First-principles data

HSE06 with spin–orbit coupling predicts that the GaAs/Zn0.4375Cd0.5625S heterojunction grown on GaAs(110) (remark: this method failed a lab check: barrier for electrons) has an electron barrier from the first layer into the second of -0.326 eV.

HSE06 with spin–orbit coupling predicts that the Si0.21875Ge0.78125/Ge heterojunction grown on Si0.25Ge0.75(001) has an electron barrier from the first layer into the second of -0.008 eV, a hole barrier from the first layer into the second of -0.226 eV, a calculated first layer's gap of 0.938 eV and a calculated second layer's gap of 0.704 eV.

HSE06 with spin–orbit coupling predicts that the Si0.84375Ge0.15625/Si0.9375Sn0.0625 heterojunction grown on Si0.5Ge0.5(001) has an electron barrier from the first layer into the second of 0.012 eV, a hole barrier from the first layer into the second of -0.002 eV, a calculated first layer's gap of 0.849 eV and a calculated second layer's gap of 0.859 eV.

HSE06 with spin–orbit coupling predicts that the Ge0.9375Sn0.0625/In0.125Ga0.875As heterojunction grown on Ge(110) (remark: this method failed a lab check: barrier for electrons) has an electron barrier from the first layer into the second of -0.011 eV.

HSE06 with spin–orbit coupling gives Si0.53125Ge0.40625Sn0.0625/Si on Si(001) an electron barrier from the first layer into the second of -0.127 eV, a hole barrier from the first layer into the second of 0.631 eV, a calculated first layer's gap of 0.619 eV and a calculated second layer's gap of 1.12 eV.

HSE06 with spin–orbit coupling predicts that the ZnS0.9375Se0.0625/ZnS0.75Se0.25 heterojunction grown on ZnS0.9375Se0.0625(001) has an electron barrier from the first layer into the second of -0.043 eV, a hole barrier from the first layer into the second of -0.219 eV, a calculated first layer's gap of 3.275 eV and a calculated second layer's gap of 3.013 eV.

HSE06 with spin–orbit coupling predicts that In0.5Ga0.5P/Al0.5Ga0.5As on In0.5Ga0.5P(001) has an electron barrier from the first layer into the second of 0.207 eV, a hole barrier from the first layer into the second of -0.190 eV, a calculated first layer's gap of 1.936 eV and a calculated second layer's gap of 1.953 eV.

HSE06 with spin–orbit coupling predicts that Al0.9375Ga0.0625As/In0.75Al0.25P on AlAs(110) has an electron barrier from the first layer into the second of 0.047 eV, a hole barrier from the first layer into the second of -0.044 eV, a calculated first layer's gap of 1.989 eV and a calculated second layer's gap of 1.993 eV.

a dielectric-dependent hybrid with spin–orbit coupling predicts that Ba0.5Sr0.5Zr0.25Sn0.75O3/KTa0.5Nb0.5O3 on PrScO3(001) (remark: this method failed a lab check: barrier for electrons) has an electron barrier from the first layer into the second of -1.551 eV.

a dielectric-dependent hybrid with spin–orbit coupling predicts that the SrZr0.25Sn0.75O3/La0.5Y0.5ScO3 heterojunction grown on SrZr0.25Sn0.75O3(001) (remark: this method failed a lab check: barrier for electrons) has an electron barrier from the first layer into the second of 1.467 eV.

HSE06 with spin–orbit coupling predicts that the In0.625Ga0.375As0.0625P0.9375/In0.4375Al0.375Ga0.1875As heterojunction grown on In0.375Al0.625As(001) has an electron barrier from the first layer into the second of 0.0161 eV, a hole barrier from the first layer into the second of -0.167 eV, a calculated first layer's gap of 1.43 eV and a calculated second layer's gap of 1.28 eV.

HSE06 with spin–orbit coupling predicts that the Al0.5Ga0.5As/In0.125Al0.875As0.625P0.375 heterojunction grown on GaAs(110) has an electron barrier from the first layer into the second of -0.291 eV, a hole barrier from the first layer into the second of 0.348 eV, a calculated first layer's gap of 1.943 eV and a calculated second layer's gap of 2.000 eV.

HSE06 with spin–orbit coupling predicts that the InP/In0.8125Al0.1875As0.75P0.25 heterojunction grown on InP(001) has an electron barrier from the first layer into the second of -0.096 eV, a hole barrier from the first layer into the second of -0.302 eV, a calculated first layer's gap of 1.384 eV and a calculated second layer's gap of 0.986 eV.

HSE06 with spin–orbit coupling predicts that the In0.5Ga0.5P/GaAs0.6875P0.3125 heterojunction grown on GaAs(110) has an electron barrier from the first layer into the second of -0.075 eV, a hole barrier from the first layer into the second of -0.366 eV, a calculated first layer's gap of 1.945 eV and a calculated second layer's gap of 1.505 eV.

HSE06 with spin–orbit coupling gives the In0.625Ga0.375Sb/In0.75Al0.25As heterojunction grown on AlSb(001) an electron barrier from the first layer into the second of -0.416 eV, a hole barrier from the first layer into the second of 0.730 eV, a calculated first layer's gap of 0.210 eV and a calculated second layer's gap of 0.524 eV.

HSE06 with spin–orbit coupling predicts that the In0.8125Ga0.1875As0.1875P0.8125/In0.6875Al0.3125As0.6875P0.3125 heterojunction grown on InP(001) has an electron barrier from the first layer into the second of 0.167 eV, a hole barrier from the first layer into the second of -0.052 eV, a calculated first layer's gap of 1.194 eV and a calculated second layer's gap of 1.308 eV.